Computed values

crystal & symmetry & system & functional & PBE energy above the lower-lying structure in the trial's report [meV per atom] \\
\hline
Na₂CrO₄ & No. 227 & compare: structure & PBE against the same structure & 46 \\
GdPd2Sn & Fm-3m & compare: structure & PBE against the same structure & 29 \\
Zn(OH)F & No. 156 & compare: structure & PBE against the same structure & 28 \\